Simulation summary

At the r2SCAN with HSE06 band edges level, Ca deposited on AlGaSb$_2$ (110) (remark: this method failed a lab check: a barrier's change between two contacts on one III–V crystal; this method failed a lab check: a barrier's change between two nitrides or other such compounds on Si or Ge) shows an electron barrier of 0.0194 eV and a hole barrier of 0.828 eV.
At the r2SCAN+rVV10 with HSE06 band edges level, RbF (100) contacted by ScRh$_3$ (100) (remark: this method failed a lab check: a barrier's change between two metals on one substrate) shows an electron barrier of 0.725 eV and a hole barrier of 7.02 eV.